Calculated properties

r2SCAN+D3(BJ) gives rock-salt NaCl a unit cell volume (8 atoms) of 171.2 Å³.
PBEsol+D3 gives B3 aluminum monophosphide a unit-cell volume of 162.8 Å³ and a number of formula units Z of 4.
r2SCAN+SOC predicts that tetragonal LaRhAl5 in P4/mmm has a unit cell volume (Z = 1) of 135.1 Å³.
DFT (LDA) predicts that tetragonal SiIn in I-4m2 has a unit-cell volume of 81.08 Å³ and a number of formula units Z of 2.
DFT-r2SCAN predicts that tetragonal FeCuSb in P4/nmm has a unit cell volume (6 atoms) of 95.70 Å³.
DFT-PBE predicts that B2 RuGa in Pm-3m has a unit cell volume (Z = 1) of 27.80 Å³.
PET-OMat-S (machine-learned potential) predicts that monoclinic ordered Sc0.25Al0.5In0.25N in Cm has a unit cell volume (16 atoms) of 167.6 Å³.
DFT-PBEsol gives tetragonal AlBSb2 in P-4m2 a conventional cell volume of 92.79 Å³ and a number of formula units Z of 1.